DFT results

formula & space group & theory & result \\
\hline
MgCd₆Se₅Te₂ & R3m & DFT (PBEsol) & conventional cell volume (hexagonal axes, 42 atoms) 1249 Å³; volume per atom 29.73 Å³ \\
NaGeP & R3m & DFT (PBEsol) & conventional cell volume (hexagonal axes, Z = 3) 193.2 Å³ \\
Mn3Fe3Sn2N2 & P-4m2 & MACE-MPA-0 (machine-learned potential) & conventional cell volume (10 atoms) 120.3 Å³ \\
PtAl & C2/m & PET-OMAD-S (machine-learned potential) & conventional cell volume 116.4 Å³; number of atoms in the cell 8; volume per atom 14.55 Å³ \\
LaAgSn & F-43m & DFT (r2SCAN) & conventional cell volume 339.5 Å³; number of atoms in the cell 12 \\
WNbS2Se2 & P-6m2 & GFN1-xTB (tight binding) & conventional cell volume 104.2 Å³; number of formula units Z 1; volume per atom 17.37 Å³ \\
ThIr & Cmcm & DFT (r2SCAN) & conventional cell volume 187.6 Å³; number of formula units Z 4 \\
PbYBiZrO₆ & P4bm & r2SCAN+rVV10 & conventional cell volume (20 atoms) 300.2 Å³; volume per atom 15.01 Å³ \\
PdAsP & Cc & DFT (r2SCAN) & conventional cell volume 220.9 Å³; number of atoms in the cell 12 \\
La4Cu3Bi8 & P-4m2 & r2SCAN+rVV10 & conventional cell volume 417.8 Å³; number of formula units Z 1 \\
La₃Y₃Bi₃Te₂Se & Cm & DFT (PBEsol) & conventional cell volume (Z = 2) 734.8 Å³; volume per atom 30.62 Å³ \\
ordered Hf₀.₅Zr₀.₅O₂ & R3̄m & MACE-MPA-0 (machine-learned potential) & conventional cell volume (hexagonal axes, 18 atoms) 200.9 Å³; volume per atom 11.16 Å³ \\
ZrSi₇C₅Ge₃ & Pm & DFT (PBEsol) & conventional cell volume 214.8 Å³; number of atoms in the cell 16 \\
C14H15BrINO2 & P-1 & r2SCAN+rVV10 & conventional cell volume (Z = 2) 685.4 Å³ \\
InAlP2 & P3m1 & DFT (PBEsol) & conventional cell volume 91.23 Å³; number of formula units Z 1 \\
calcium disilicide & Fm3̄m & PET-MAD-S 1.6 (machine-learned potential) & conventional cell volume 286.6 Å³; number of formula units Z 4; volume per atom 23.89 Å³ \\
Fr₂TlAlF₆ & Fm3̄m & DFT (r2SCAN) & conventional cell volume (Z = 4) 762.5 Å³ \\
Sc₃RhS₆ & C2/c & r2SCAN+D4 & conventional cell volume (40 atoms) 796.0 Å³ \\
Li₂PoF₆ & P3̄1m & DFT (r2SCAN) & conventional cell volume (Z = 1) 105.8 Å³; volume per atom 11.76 Å³ \\
Ba₃La & Pm3̄m & MACE-MPA-0 (machine-learned potential) & conventional cell volume 216.4 Å³; number of atoms in the cell 4 \\
ordered InAs₀.₂Sb₀.₈ & R3m & WC & conventional cell volume (hexagonal axes, 30 atoms) 1016 Å³ \\
ordered In₀.₇₅Al₀.₂₅N & Pm & DFT (PBEsol) & conventional cell volume (8 atoms) 114.5 Å³; volume per atom 14.31 Å³ \\
SbSCl₇ & P1̄ & r2SCAN+D4 & conventional cell volume 516.2 Å³; number of formula units Z 2 \\
Cs2LiScAs2 & P-4m2 & r2SCAN+rVV10 & conventional cell volume 179.6 Å³; number of formula units Z 1 \\